Task: estimate the hybrid DFT (HSE06) result for ordered AlP₀.₆Sb₀.₄ (Imm2).
Answer: lattice constant a 4.059 Å, lattice constant b 20.29 Å, lattice constant c 5.746 Å, density 3.308 g/cm³, mean distance to the nearest neighbour 2.433 Å and shortest distance between two atoms 2.384 Å

Q: What does r2SCAN+U give for Ba1 F6 Sr1 V1 (P3̄1c)?
A: The elastic constant (C11) is 81.6 GPa, the elastic constant (C12) is 52.1 GPa, the elastic constant (C13) is 46.9 GPa, the elastic constant (C33) is 49.0 GPa, the elastic constant (C44) is 29.1 GPa and the elastic constant (C15) is 5.0 GPa.

Task: estimate the DFT (r2SCAN) result for CuAg6Au5 (Immm).
Answer: volume 16.9 Å³ per atom

Task: estimate the r2SCAN+U result for Mn2CrSbO6 (P21/c) (at 300 K).
Answer: frequency below which heat is carried (50%) 64 cm-1 and frequency below which heat is carried (90%) 262 cm-1